PBE predicts that B1 In1 N2 in P-4m2 (+0.5% biaxial strain in the (001) plane) has an average volume per atom of 10 Å³/atom.